Within DFT-r2SCAN, KAc2AlO5 [I4/mcm] is found to have a mean Bader charge on potassium atoms of 0.83 e, a mean Bader charge on aluminum atoms of 2.53 e, a mean Bader charge on actinium atoms of 2.24 e and a mean Bader charge on oxygen atoms of -1.57 e.
Within r2SCAN+rVV10, C5H5N5O2 [P-1] is found to have a mean Bader charge on carbon atoms of 0.65 e, a mean Bader charge on hydrogen atoms of 0.12 e, a mean Bader charge on oxygen atoms of -0.53 e and a mean Bader charge on nitrogen atoms of -0.57 e.
Within DFT-r2SCAN, Ca2PdSi3 [Fmmm] is found to have a mean Bader charge on calcium atoms of 1.42 e, a mean Bader charge on palladium atoms of -1.20 e and a mean Bader charge on silicon atoms of -0.55 e.
Within r2SCAN+rVV10, C10H12N2O [P-1] is found to have a mean Bader charge on carbon atoms of 0.19 e, a mean Bader charge on hydrogen atoms of 0.08 e, a mean Bader charge on oxygen atoms of -1.25 e and a mean Bader charge on nitrogen atoms of -0.84 e.
SrCu2Al [R3m] was studied in DFT-r2SCAN, where its mean Bader charge on strontium atoms equals 1.34 e, its mean Bader charge on copper atoms equals -1.03 e and its mean Bader charge on aluminum atoms equals 0.72 e.
Within DFT-r2SCAN, LiAlSeS [Cc] is found to have a mean Bader charge on lithium atoms of 0.89 e, a mean Bader charge on aluminum atoms of 2.30 e, a mean Bader charge on selenium atoms of -1.56 e and a mean Bader charge on sulfur atoms of -1.63 e.
Sc4Co2Sn5 [P2/m] was studied in DFT-r2SCAN, where its mean Bader charge on scandium atoms equals 1.45 e, its mean Bader charge on cobalt atoms equals -1.25 e and its mean Bader charge on tin atoms equals -0.66 e.
Within DFT-r2SCAN, Sm9Sb5O5 [P4/n] is found to have a mean Bader charge on samarium atoms of 1.79 e, a mean Bader charge on antimony atoms of -1.78 e and a mean Bader charge on oxygen atoms of -1.43 e.
TlHCO2 [Pnna] was studied in DFT-r2SCAN, where its mean Bader charge on thallium atoms equals 0.79 e, its mean Bader charge on hydrogen atoms equals 0.06 e, its mean Bader charge on carbon atoms equals 1.70 e and its mean Bader charge on oxygen atoms equals -1.27 e.
Mg3IrPt2In3 [P-62m] was studied in DFT-r2SCAN, where its mean Bader charge on magnesium atoms equals 1.60 e, its mean Bader charge on iridium atoms equals -1.73 e, its mean Bader charge on platinum atoms equals -1.91 e and its mean Bader charge on indium atoms equals 0.25 e.
SrLaAgTe2Se [Cmcm] was studied in r2SCAN+rVV10, where its mean Bader charge on silver atoms equals 0.05 e, its mean Bader charge on strontium atoms equals 1.52 e, its mean Bader charge on lanthanum atoms equals 1.75 e, its mean Bader charge on tellurium atoms equals -1.09 e and its mean Bader charge on selenium atoms equals -1.14 e.
Mn5OF11 [P1] was studied in r2SCAN+U, where its mean Bader charge on manganese atoms equals 1.87 e, its mean Bader charge on oxygen atoms equals -1.08 e and its mean Bader charge on fluorine atoms equals -0.75 e.